Simulation summary

crystal  space group  functional  mean electron mass [electron masses]
RbNaCdS2  I-4m2  r²SCAN  0.27